| Compound | Space group | System | measured | Theory | Remark | Result |
|---|---|---|---|---|---|---|
| AcOsSi3 | I4mm | - | - | r²SCAN | - | electron-phonon resistivity at 300 K 35.2 μΩ·cm |
| zinc-blende carborundum | - | +1% uniaxial strain parallel to [110] | unstrained SiC (zincblende, F-43m): electron mass = 0.31 m_e | rSCAN | doubtful: the result may have an error that comes from the set-up or the analysis | electron band mass 0.30 m_e |
| barium monouranate (BaUO₄) | R-3m, rhombohedral | - | - | r²SCAN | - | atomic volume 15.0 Å3/atom |
| Li4Fe3VO8 | Cmm2 | - | - | r2SCAN+U | - | E_f -2.08 eV/atom |
| (H₃O)₂LiAl₃F₁₂ | R-3m, rhombohedral | - | - | DD-r2SCANH | - | DD-r2SCANH minimum direct gap minus fundamental gap 0.15 eV |
| PtBi₄ | P4/nbm, tetragonal | - | - | r2SCAN+rVV10 | - | E_f -0.07 eV/atom |
| Cs2LiTlF6 | R-3m | - | - | r²SCAN | - | total magnetic moment per atom 0.00 Bohr magnetons per atom |
| Cs₂AgCoCl₆ | Fm-3m, cubic | - | - | r²SCAN | - | largest local moment 2.25 Bohr magnetons; saturation magnetic polarisation J_s 0.00 T; abs((N_↑ − N_↓)/(N_↑ + N_↓)) at E_F 0.0 %; min(E_non-FM) − E_FM -81.4 meV per magnetic atom |
| SnSbAsTe | R3m, rhombohedral | - | - | rev-vdW-DF2 | - | total magnetic moment per atom 0.00 Bohr magnetons per atom |
| wurtzite BeO | P63mc | - | thermal conductivity = 2.1 W/(cm K) (ceramic, 98% BeO), thermal conductivity = 370 W/(m K) (bromellite, in the basal plane), thermal conductivity = 240 W/(m K) (298 K) | PBEsol | - | minimum optical phonon frequency ω_min at the Γ point (imaginary modes negative) 326.2 1/cm; average lattice thermal conductivity at 300 K 364.6 W/m-K; basal-plane (⊥ c) lattice thermal conductivity at T = 300 K 364.4 W/m-K; κ_L along the c axis at 300 K 365.0 W/m-K; lattice thermal conductivity (κ_xx + κ_yy + κ_zz)/3 at 300 K with one isotope per element 372.2 W/m-K |
| LuCdIn₂ | P4/mmm, tetragonal | - | - | r²SCAN | - | total magnetic moment per atom 0.00 Bohr magnetons per atom |
| Bi4Si9O24 | P-6 | - | - | r²SCAN | - | total magnetic moment per atom 0.00 Bohr magnetons per atom |
| CdSiCS | P3m1, trigonal | -1.5% uniaxial strain parallel to [0001] | - | GW (G0W0 from PBEsol) | - | calculated band gap 1.66 eV |
| wurtzite AlSb | P63mc | - | AlSb (zincblende, F-43m): smallest direct gap = 2.3 eV (295 K, critical point E0, electroreflectance) | PBEsol+D3(BJ) | - | calculated smallest valence-to-conduction band gap at the same k-point 1.061 eV |
| SnGe₂Te₃ | P3m1, trigonal | - | - | a switching path | - | intrinsic coercive field 1.0 MV/cm |
| Ga₂Te₁₁(NH₂)₂ | P1, triclinic | - | - | r2SCAN+rVV10 | - | atomic volume 25.4 Å3/atom |
| half-Heusler TaCoSb | - | - | - | PBEsol, fully quasi-harmonic | - | average linear CTE at 300 K from full quasi-harmonic PBEsol calculations 10.0 ×10⁻⁶ K⁻¹ |
| RbAsCl₆ | R-3, rhombohedral | - | - | r2SCAN+rVV10 | - | mass density 3.01 g/cm3; energy relative to competing phases 21 meV/atom; cohesive energy (E_coh) 2.58 eV/atom |
| Rb₄MgI₆ | Im-3m, cubic | - | - | r2SCAN+rVV10 | - | atomic volume 48.5 Å3/atom |
| Ge | P43212 | +2.4% uniaxial strain along [110], other dimensions held | - | CHGNet 0.3.0 (machine-learned potential) | doubtful: it relaxed to a cell whose proportions differ from the given one's by over 8% | strain energy per atom 1.627 meV/atom; applied uniaxial stress (σ > 0 for tension) 1.100 GPa |
| γ-titanium monoaluminide | P4/mmm, tetragonal | - | - | EAM (force field) | - | minimum optical phonon frequency ω_min at the Γ point (imaginary modes negative) 161.1 1/cm |
| Sb₂Se₂Te | - | isolated sheet, bilayer, parallel stacking, Se over Se | - | PBE+D3(BJ) | - | E_vac − E_CBM 4.57 eV |
| Na₆Si₂O₆(O₂) | P1, triclinic | - | - | r²SCAN | - | calculated band gap 3.27 eV |
| half-Heusler ScPdSb | - | - | - | PBEsol | - | calculated smallest valence-to-conduction band gap at the same k-point 1.203 eV |